When tetragonal V2PdCu in P4/mmm, tetragonal is calculated with PBEsol+DMFT, the Sommerfeld constant is 14.120 mJ/(mol K²).
When the (11-20) surface of PdGaO2 in R-3m (7.3 Å film) is calculated with PBEsol+DMFT, the Sommerfeld constant is 1.844 mJ/(mol K²).
We ran PBEsol+DMFT on cubic IrCu in Pm-3m, cubic and found that its Sommerfeld constant is 12.082 mJ/(mol K²).
When Ru5Co in P4/mmm is calculated with PBEsol+DMFT, the Sommerfeld constant is 23.748 mJ/(mol K²).
When monoclinic Co2Fe in C2/c, monoclinic is calculated with PBEsol+DMFT, the Sommerfeld constant is 33.15 mJ/(mol K²).
We ran PBEsol+DMFT on VW3CN3 in Amm2 and found that its Sommerfeld constant is 8.640 mJ/(mol K²).
When tetragonal Zr2Sn2FeCo in P42_12, tetragonal is calculated with PBEsol+DMFT, the Sommerfeld constant is 34.212 mJ/(mol K²).
When tetragonal WVO4 in I4_1md, tetragonal is calculated with PBEsol+DMFT, the Sommerfeld constant is 9.678 mJ/(mol K²).
Experimentally, Pt0.5Ni0.5 (alloy, disordered fcc, Fm-3m) at ambient pressure has a Sommerfeld coefficient of 12.81 mJ/(mol K²) (polycrystal, disordered, low-temperature specific heat). When orthorhombic NiPt in Pmma, orthorhombic (at 6 GPa) is calculated with PBEsol+DMFT, the Sommerfeld constant is 16.508 mJ/(mol K²).
As measured, unstrained NbS2 (2H, P63/mmc) has a Sommerfeld coefficient of 18 mJ/(mol K²) (approximate value). We ran PBEsol+DMFT on 2H-NbS2 in P63/mmc (+0.75% biaxial strain in the (0001) plane) and found that its Sommerfeld constant is 8.169 mJ/(mol K²).
When cubic Ni7Sn in Fm-3m, cubic (at 1.5 GPa) is calculated with PBEsol+DMFT, the Sommerfeld constant is 78.768 mJ/(mol K²).
As measured, unstrained Ni3Al (Pm-3m) has a Sommerfeld coefficient of 35.732 mJ/(mol K²). When gamma′-Ni3Al (+2.4% (110) biaxial strain) is calculated with PBEsol+DMFT, the Sommerfeld constant is 22.304 mJ/(mol K²).
We ran PBEsol+DMFT on tetragonal ordered Hf2.5Ti0.5Sn in I4/mmm, tetragonal and found that its Sommerfeld constant is 8.808 mJ/(mol K²).
We ran PBEsol+DMFT on tetragonal Zr4CoRh in P4/mmm, tetragonal (superlattice period 1 + 1) and found that its Sommerfeld constant is 19.158 mJ/(mol K²).
We ran PBEsol+DMFT on FeCo4Ni2 in R3m (-1.5% biaxial strain in the (0001) plane) and found that its Sommerfeld constant is 89.81 mJ/(mol K²).
We ran PBEsol+DMFT on the (110) facet of tetragonal Ti2Ag3 in P4/nmm, tetragonal (d_slab = 4.7 Å) and found that its Sommerfeld constant is 37.370 mJ/(mol K²).
We ran PBEsol+DMFT on Ru2VO6 in P42/mnm and found that its Sommerfeld constant is 18.639 mJ/(mol K²).
When ScNbMnFe in P42/mmc is calculated with PBEsol+DMFT, the Sommerfeld constant is 19.236 mJ/(mol K²).
We ran PBEsol+DMFT on tetragonal PtRuCuAl in P4_2/mmc, tetragonal and found that its Sommerfeld constant is 14.452 mJ/(mol K²).
When Co2Ge2Si in P-3m1 is calculated with PBEsol+DMFT, the Sommerfeld constant is 6.735 mJ/(mol K²).
We ran PBEsol+DMFT on rhombohedral TiWCSi in R3m, rhombohedral (+2.4% (0001) biaxial strain) and found that its Sommerfeld constant is 6.260 mJ/(mol K²).
When orthorhombic CuCN2 in Cmcm, orthorhombic is calculated with PBEsol+DMFT, the Sommerfeld constant is 4.736 mJ/(mol K²).
When tetragonal ordered Hf0.5Ti0.5Au in P4mm, tetragonal (-2.25% (001) biaxial strain) is calculated with PBEsol+DMFT, the Sommerfeld constant is 2.744 mJ/(mol K²).
When tetragonal LaRuCuB2 in I-4m2, tetragonal is calculated with PBEsol+DMFT, the Sommerfeld constant is 5.985 mJ/(mol K²).